crystal, symmetry, method, average Bader volume per La atom [Å3], average Bader volume per Pd atom [Å3], average Bader volume per Zn atom [Å3]
LaPd₃Zn₉, C2/m, r2SCAN, 21.5, 18.3, 14.8